First-principles data

MgRu2Si (magnesium ruthenium silicide) (space group Cmcm) by r2SCAN+rVV10 -> work of adhesion to MgO(001) by r2SCAN+rVV10 0.96 J/m², energy of the interface with MgO(001) by r2SCAN+rVV10 2.59 J/m², wetting ratio with MgO(001) by r2SCAN+rVV10 0.21